Simulation summary

LaCe2Fe3Ge9 (space group Fmm2) / PBEsol (remark: doubtful: the average over energy may be far from the value at the Fermi level itself, and can even change the other way) / DOS within ~0.4 eV of E_F 1.434 states/eV per atom
ordered HgS₀.₄Se₀.₄Te₀.₂ (space group R3m) / PBEsol / volume 28.5 Å³ per atom
Sr₂Pd₃AgGe₄ (space group P4̄m2) / r²SCAN / R(450 nm) 49 % / R(550 nm) 66 % / R(633 nm) 70 % / R(650 nm) 71 %
Y₄C₅ (space group Pbam), silicon dissolved at low concentration / r²SCAN (remark: it replaces C) / ΔH_sol at saturation 1.65 eV / solute misfit volume 11.9 Å³ per solute atom
EuAu5 (space group P6/mmm) / r²SCAN / logarithmic derivative of the magnetic moment with respect to volume 0.01 / hydrostatic bulk modulus 108 GPa
ordered InP₀.₂₅As₀.₇₅ (space group Pmm2) / r²SCAN / volume 27.8 Å³ per atom
Ni3Pd5Se (space group Amm2) / r²SCAN (remark: the magnetic order is undecided) / magnetic moment per atom 0.00 Bohr magnetons per atom
ordered Mg₀.₁₂₅Cd₀.₈₇₅Te₂ (space group R3̄) / r2SCAN+rVV10 / theoretical density 6.45 g cm⁻³ / signed distance to the hull of all other phases (positive above) 37 meV per atom / energy of cohesion 2.47 eV/atom
DyTh2 (space group P-3m1) / r²SCAN / bulk modulus K 51 GPa
HfZrGe₂SbTe (space group P4/nmm) / r2SCAN+rVV10 / mean specific surface energy of the Wulff polyhedron 0.65 J m-2 / Wulff area ratio A_{hkl}/A_total for the dominant form 66 % / equilibrium morphology flatness 4.03 / elongation of the equilibrium crystal shape 1 / sphericity Ψ of the equilibrium particle shape 0.68 / formation energy ΔE_f for a 5 nm crystallite -0.579 eV/atom
Sc₂Ta₃Ge₄ (space group P2₁/c) / r²SCAN / bulk modulus K 155 GPa
HfGe2O6 (space group C2/c), interstitial O / r2SCAN with HSE06 band edges (remark: further charges may be stable) / number of unpaired spins in charge state +2 2 / number of unpaired spins in charge state +1 1 / number of unpaired spins in charge state 0 0.00 / number of unpaired spins in charge state -2 0.00
ordered Mg₀.₂Cd₀.₈Se (space group I4̄), In_{Cd}, in the growth that favours it most / r2SCAN+rVV10 with HSE06 band edges / E_form (E_F at midgap) -0.41 eV
AuGaS₂ (space group Cc), Hᵢ / HSE06 / E(+1/−1) - E_VBM 1.47 eV / E_CBM - E(+1/−1) 0.68 eV
KTl₃In₂Br₆ (space group C2/m) / r2SCAN+rVV10 / energy above hull (E_hull) 42 meV per atom / energy of cohesion 2.86 eV/atom / theoretical density 5.30 g cm⁻³ / energy of formation including the spin-orbit interaction -0.966 eV/atom
TaNi6Zn (space group P4/mmm) / r²SCAN / bulk modulus K 218 GPa
Li2V18O39 (space group C2/m) / r2SCAN+U / enthalpy of formation -2.42 eV/atom
Ba₂PdTiO₆ (space group Fm3̄m) / r2SCAN + spin-orbit coupling (remark: The undoped crystal's own electrons and holes change the coefficient by 10 μV/K or more up to 10¹⁹ per cm³ at 600 K and up to 10²⁰ at 900 K, and the second set's often at heavier doping and lower temperature too. Those values, of which some even have their sign reversed, hang on the gap, and on giving electrons and holes the same relaxation time. r2SCAN usually makes a gap too narrow. HSE06 gives these bands a gap of 2.05 eV) / S (undoped, 600 K) -630 uV/K / S (undoped, 900 K) -428 uV/K
CoSn₂ (cobalt distannide) (space group I4/mcm) / r²SCAN / thermal pressure coefficient along the a axis at 300 K 5.3 MPa/K / compressive thermal stress along b per unit temperature rise in a fixed cell at 300 K 5.3 MPa/K / c-axis thermal pressure coefficient at 300 K 4.6 MPa/K
Rb₂AgPuCl₆ (space group I4/m) / r2SCAN+rVV10 / ΔE to next VB (same spin) 0.19 eV / E_VBM − E_VBM(opposite spin) 1.20 eV
Ca₂CoNi₂As₃ (space group Immm) / r²SCAN / magnetic moment per atom 0.09 Bohr magnetons per atom
MgHfPtZn (space group F4̄3m), at 10 GPa / optPBE-vdW / minimum optical phonon frequency ω_min at the Γ point (imaginary modes negative) 113.9 cm⁻¹
SrLaNpO₆ (space group P3̄1c) / r²SCAN / shortest Np–O distance 2.02 Å / shortest La–O distance 2.46 Å / shortest Sr–O distance 2.48 Å
AgCd₂InSe₄ (space group I4̄2m), In_{Cd}, in the growth that favours it most / r2SCAN+rVV10 with HSE06 band edges / defect formation energy of the +1 charge state for E_F at the valence band edge -0.71 eV / defect formation energy of the 0 charge state for E_F at the valence band edge 0.47 eV
4H-carborundum, interstitial Cr (Crᵢ) diffusion, charge state 0 / HSE06 (remark: At the highest saddle the closed shell isn't the lowest electronic state; If the spin changes on the way, to 2 unpaired electrons, the barrier in r2SCAN in the smaller cell could be as low as 3.01 eV; If the spin changes on the way, to 4 unpaired electrons, the barrier in r2SCAN could be as low as 2.60 eV; If the spin changes on the way, to 4 unpaired electrons, the barrier in HSE06 could be as low as 2.50 eV; this method missed its lab check) / migration energy within the (0 0 1) plane 3.50 eV
CaBi₂Te₄ (space group R3̄m) / AMSET without the carriers' screening of phonons (r2SCAN's bands fitted to HSE06's, with spin-orbit coupling) / Fröhlich scattering fraction for holes in the impurity-free crystal at 600 K 93 % / p-type power factor anisotropy at 600 K (AMSET, best-axis peak over worst-axis value at the same doping) 7.8 / maximum p-type power factor along the best axis at 600 K from AMSET 4.3 μW/(cm K²) / hole conductivity σ_p from AMSET (10¹⁹ holes/cm³, 600 K) 76 S/cm / AMSET carrier mobility at a p-type doping level of 10¹⁹ cm⁻³ and T = 600 K 35 cm²/Vs
CrRh₄Pt₄ (space group I4/mmm) / r²SCAN / bare intraband plasma frequency ħω_p 6.19 eV / minimum unscreened plasma energy over polarizations 6.02 eV / plasmonic figure of merit −ε′/ε″ at 633 nm 0.66 / solar absorptance at zero transmittance 23 % / visible light transmittance of a 10 nm film 13 % / energy width ΔE of the hyperbolic window 0.00 eV
body-centered cubic Ta(100)/tetragonal AgLaOS(001) interface / r2SCAN+rVV10 with HSE06 band edges (remark: this method failed a lab check: a barrier's change between two metals on one substrate) / Schottky barrier Φ_n -0.0700 eV / Schottky barrier Φ_p 2.46 eV
Ba3P6O6N8 (space group P-3), F on O's site / r2SCAN with HSE06 band edges (remark: further charges may be stable) / ZPL energy for hole capture by the 0 charge state 3.20 eV / reorganisation energy λ for hole capture by a centre of charge 0 2.60 eV / ⟨ħω⟩ (h⁺ capture, initial q = 0) 47 meV / lower bound on the HR factor for hole capture at charge 0 55.2 / classical barrier ΔE_b for non-radiative hole capture in the 0 charge state 0.04 eV
CuMnHfS₄ (space group Imma) / r²SCAN / elastic modulus c44 43.6 GPa / elastic modulus c55 40.1 GPa / elastic modulus c66 23.9 GPa
CeBr₄ (cerium(IV) bromide) (space group C2/m) / r2SCAN+rVV10 / layer thickness d (between outermost atomic centres) 5.01 Å / centre-to-centre layer separation in the crystal 6.92 Å / shortest interatomic distance between layers 3.74 Å
ThGe (space group Fm-3m) / r²SCAN / bulk modulus K 91 GPa